Sc2Zr3N4 (space group P-3m1), interstitial O (O_i) / r2SCAN (remark: with one N atom pushed out of its site) / change in cell volume induced by one extra oxygen atom: -1.9 Å^3